Calculated properties

compound	symmetry	functional	RPA equilibrium volume [Å^3/atom]
orthorhombic Au7CsK2	#38	the RPA on the volume (on r²SCAN's orbitals)	27.08